DFT results

DFT-r2SCAN gives Hf<sub>6</sub>C<sub>2</sub>ON<sub>3</sub> (No. 12) an enthalpy of formation of -1.79 eV per atom.
r2SCAN+D4 predicts that NaCuClI (P3m1) (remark: doubtful: it includes the strain energy of another functional's geometry) has an enthalpy of formation of -1.14 eV per atom.
WC gives InAl5P2Sb4 (Cm) (remark: doubtful: it includes the strain energy of another functional's geometry) an enthalpy of formation of -0.20 eV per atom.
rVV10 gives zircon-type ytterbium orthovanadate an enthalpy of formation of -2.93 eV per atom.